compound  symmetry  system  theory  remark  result  expt.
Cu₂MgO₄  Imma  -  r²SCAN  -  mean Bader charge (Cu) 1.34 e; mean Bader charge (Mg) 1.75 e; mean Bader charge (O) -1.11 e  -
Sr3Ti2O5F4  I4/mmm  (101) surface, ending in half a plane of Sr over O  r²SCAN  -  tensile surface stress averaged over directions 0.0 N/m  -
gallium monoxide  P4₁2₁2  -  r²SCAN  -  static dielectric constant 6.9  -
Cr₆CoRh  Pm3̄  m/n superlattice, m = 1, n = 1  r²SCAN  -  density of states within about 0.4 eV of the Fermi level 1.026 states/eV per atom; spin polarisation near the Fermi level 5.59 %; largest spin moment on one atom 1.481 μB  -
In₂Sn₂BiSb  P4̄m2  -  DFT-LDA  doubtful: the cell and its end members may not have kept one structure  energy of mixing from InSnBi and InSnSb in the F-43m structure -1.119 meV/atom  -
La₂YCo₂B₂N₃  I4/mmm  -  r²SCAN  -  plasma frequency 2.63 eV; rms Fermi velocity 3.83 ×10⁵ m/s; resistivity times mean free path 28.8 ×10⁻¹⁶ Ω m²; lowest plasma frequency 2.09 eV; highest plasma frequency 2.86 eV; resistivity times mean free path along best axis 23.5 ×10⁻¹⁶ Ω m²  -
ZrIrAl  Pnma  -  r²SCAN  -  interband ε2 (3 eV) 19; interband ε2 (5 eV) 10  -
Fm-3m NiO(100) on C2/m SrBi2O4(100)  -  -  r²SCAN+rVV10 with HSE06 band edges  -  valence offset (film less substrate) 0.209 eV; conduction offset (film less substrate) 1.30 eV  -
Rh₂PdSi₂  P4/mbm  -  SevenNet-0 (machine-learned potential)  -  bulk modulus 207 GPa  -
Pt₆Cu₅Ge  Cmmm  -  r²SCAN  -  states at the Fermi level 0.36 per eV per atom  -
SrLa₂PtO₆  P2₁/c  -  r²SCAN  -  electrons per atom (filled shells, O 2p) 4.9; band centre from the valence band top (filled shells, O 2p) -2.70 eV  -
MgNbNi₂  P4/mmm  -  PET-OMat-S (machine-learned potential)  -  lowest optical phonon at the zone centre (negative if imaginary) 145.1 cm⁻¹  -
TlAtO₃  R3m  -  HSE  -  theoretical least direct gap 2.46 eV; theoretical band gap with spin-orbit coupling 1.31 eV; theoretical least direct gap with spin-orbit coupling 1.31 eV  -
B2 LaAg  -  (111) surface, top layer La, then Ag and, on the other side, top layer Ag, then La  r²SCAN  -  mean surface energy 0.93 J/m²; mean tensile surface stress averaged over directions 0.9 N/m  -
MgV₂O₄  Pbcm  -  r²SCAN  -  mean field temperature 564 K; Curie Weiss temperature -301 K  MgV2O4 (spinel, Fd-3m): Curie-Weiss temperature -750 K (approximate value)
B1 potassium iodide  -  electrons  r²SCAN + SOC  -  highest power factor over relaxation time (with a coefficient of at least 100 microvolt per K, 900 K) 12 ×10¹⁰ W/(m K² s)  -
Tl₃Cu₂NiF₉  P3̄m1  -  r²SCAN+U  -  theoretical band gap with spin-orbit coupling 0.00 eV  -
amorphous Si₄N₂O₅  -  Mo atom occupying a Si site, site-averaged  HSE  this method failed its lab check in oxides; a learned potential made the glass; HSE06 spreads holes too much in silica  transition level above valence band (+1/0) 1.81 eV; transition level below conduction band (+1/0) 3.65 eV; transition level above valence band (0/-1) 3.77 eV; transition level below conduction band (0/-1) 1.69 eV  -
Heusler Co2FeGe  Fm-3m  (100) surface, ending in half a plane of FeGe over 2 Co  r²SCAN  -  outer atoms move out from slab middle (Fe) -0.18 Å; outer atoms move out from slab middle (Ge) -0.14 Å  -
AgIn6Sn  P4/mmm  -  r²SCAN  -  formation energy 0.06 eV per atom  -
Fe₃AuAl₄  P4/mmm  -  r²SCAN  -  permittivity at 633 nm (ε1) 0.58; permittivity at 633 nm (ε2) 19  -
SrGdCrO₄  I4mm  -  HSE  -  theoretical band gap 4.07 eV  -
CuAgZnGeS₄  I4̄  -  DFT-LDA  -  volume 19.0 Å³ per atom  -
Ge₃MoO₆  Pmn2₁  -  r²SCAN+U  -  largest atomic moment 1.44 μB; magnetisation 0.00 T; size of the spin polarisation at Fermi level 0.00 %; lead of parallel spins over the best other order -100 meV per magnetic atom  -